Q: What does r2SCAN meta-GGA give for InMn₂Ni₃ (P3̄m1)?
A: The total magnetic moment is 9.65 μB/formula unit.

Task: estimate the r²SCAN+U result for Bi₂FeO₆ (P312).
Answer: magnetic moment 4.27 μB/formula unit

Task: estimate the r²SCAN+rVV10 result for Ca₂Cu₂Sn₃ (Cmcm).
Answer: magnetic moment 0.00 μB per formula unit

Task: estimate the r2SCAN meta-GGA result for GeNi₄P (Pnma).
Answer: magnetic moment 0.00 μB/formula unit

Task: estimate the r2SCAN meta-GGA result for Ba2LaCu2TaO9 (P4/mmm).
Answer: magnetic moment per formula unit 0.00 μB

Task: estimate the DFT (PBEsol) result for WMnCrAl (F-43m).
Answer: magnetic moment 1.98 μB/formula unit

Task: estimate the r2SCAN meta-GGA result for L10 HgPd.
Answer: magnetic moment 0.00 μB per formula unit

Q: What does r²SCAN+rVV10 give for MnSe₄Ti (C2/m)?
A: The total spin moment per formula unit is 3.08 μB.

Q: What does DFT (PBEsol) give for Co₅Nb (P6̄2m) (remark: another spin order may be lower)?
A: The magnetic moment is 4.08 μB per formula unit.

Task: estimate the DFT (PBE) result for CuTa2WS6 (Cc).
Answer: total spin moment 0.00 μB per formula unit

Q: What does r2SCAN meta-GGA give for Mn₂PtRh (I4/mmm)?
A: The total magnetic moment is 0.00 μB per formula unit.

Task: estimate the r2SCAN meta-GGA result for La₃MgY (C2/m).
Answer: net magnetic moment 0.35 μB/formula unit

Task: estimate the HSE06 hybrid DFT result for brownmillerite In₂O₅Sr₂ (Ima2).
Answer: total spin moment 0.00 μB per formula unit

Q: What does r²SCAN+rVV10 give for LiCN5H2 (P21/c)?
A: The total magnetic moment per formula unit is 0.00 μB.

Task: estimate the HSE06 hybrid DFT result for HfO₈Ti₂V (P4̄m2) (remark: another spin order may be lower).
Answer: total magnetic moment per formula unit 1.00 μB

Task: estimate the r²SCAN+rVV10 result for Ca₃O₉U₂ (C2/c).
Answer: total spin moment 0.00 μB per formula unit

Task: estimate the HSEsol result for CuP₂Se₆V (C2) (remark: another spin order may be lower).
Answer: net magnetic moment 2.0 μB per formula unit

Task: estimate the r2SCAN meta-GGA result for MgF2 (Pa-3).
Answer: magnetic moment per formula unit 0.00 μB

Task: estimate the r2SCAN meta-GGA result for As₂BLi₃Se₈ (P1).
Answer: net moment m per formula unit 0.00 μB

Q: What does vdW-DF-C09 give for GeMnZr (Pnma) (remark: other calculations of this phase find no net moment)?
A: The magnetic moment per formula unit is 1.70 μB.

Task: estimate the r2SCAN meta-GGA result for LiNaO₄Y₂ (Pmma).
Answer: net magnetic moment 0.00 μB/formula unit

Task: estimate the r2SCAN meta-GGA result for Ba₃Ir₄K₈O₁₆Pb (Fmm2).
Answer: magnetic moment per formula unit 0.00 μB

Task: estimate the r²SCAN+rVV10 result for AuF₆Hg₂Sb (R3̄).
Answer: total magnetic moment per formula unit 0.00 μB

Task: estimate the PBEsol+SOC result for Co₃Mo (I4/mmm) (remark: another spin order may be lower).
Answer: magnetic moment 1.63 μB per formula unit